compound, symmetry, method, cell volume V (Z = 2) [Å³]
Ag2CdSiTe4, "Pc, #7", HSE06+D3, 478.4